Computed values

Formula & Space group & Functional & Result \\
\hline
V2Cu & P21/m & DFT (r2SCAN) & average partial charge on vanadium by Bader partitioning 0.32 e; average partial charge on copper by Bader partitioning -0.64 e \\
intermetallic SrIn$_{6}$ & P4/nbm & DFT (r2SCAN) & N_4d(E$_{F}$) of Sr in states/(eV·Sr atom) 0.42; N_5s(E$_{F}$) of In in states/(eV·In atom) 0.060; N_5p(E$_{F}$) of In in states/(eV·In atom) 0.27 \\
D03 GaFe$_{3}$ & - & DFT (r2SCAN) & spectral bandwidth of optical hyperbolicity 0.00 eV; CIELAB chroma 6; L* 80; a* (+ red, − green) -1; b* value 6; minimum plasma energy over polarizations 6.48 eV \\
elpasolite CrKCs$_{2}$F$_{6}$ & - & r2SCAN+U & pressure coefficient of the highest-frequency mode 9.9 cm-1/GPa; −∂ln ν/∂ln V for the topmost phonon mode 0.77; smallest Gruneisen parameter of phonon modes at 50 cm-1 and above 0.34; elastic bulk modulus 41 GPa \\